In experiments on MnSiO3 (P-1), the static permittivity is 7.1 (rhodonite).
Task: estimate the r2SCAN+U, with HSE06's ε∞ result for rhodonite (MnSiO3) (P-1).
Answer: static k value 9.0

Task: estimate the r2SCAN result for NaAlS2 (#5).
Answer: static k value 4.2